Simulation summary

According to PBE+D3(BJ), NbWS$_{2}$Se$_{2}$ [P$\bar{6}$m2] has a unit cell volume (Z = 1) of 115.2 Å³.

At the PBE level, B2NSb [Cm] shows a cell volume V (Z = 2) of 102.4 Å³.

At the r2SCAN level, MgPd2As [Cmcm] shows a unit cell volume of 262.2 Å³, a number of atoms in the cell of 16 and a volume per atom of 16.39 Å³.

At the LDA level, Sr$_{2}$CuZn [Amm2] shows a cell volume (8 atoms) of 211.6 Å³.

According to GFN1-xTB (tight binding), InAl3PAs3 [Pm] has a cell volume of 180.6 Å³, a number of formula units Z of 1 and a volume per atom of 22.58 Å³.

According to SevenNet-0 (machine-learned potential), TaNS [P21/c] has a unit-cell volume (Z = 4) of 162.1 Å³.

According to r2SCAN, Pd$_{4}$AgAu [P2/c] has a volume of the conventional unit cell (12 atoms) of 189.2 Å³.

According to r2SCAN, CsInW$_{2}$O$_{8}$ [P$\bar{3}$] has a unit-cell volume (12 atoms) of 238.6 Å³.

According to SevenNet-l3i5 (machine-learned potential), sodium germanate [Cmc2$_{1}$] has a volume of the unit cell of 346.0 Å³ and a number of atoms in the cell of 24.

At the LDA level, Na$_{4}$HClBr$_{2}$ [P2/m] shows a volume of the unit cell of 168.6 Å³ and a number of formula units Z of 1.

At the r2SCAN level, Cd$_{8}$Se$_{3}$Te$_{5}$ [P3m1] shows a unit cell volume of 525.3 Å³ and a number of atoms in the cell of 16.

At the TM level, CoNiB$_{2}$ [Amm2] shows a volume of the unit cell of 61.71 Å³, a number of atoms in the cell of 8 and a volume per atom of 7.714 Å³.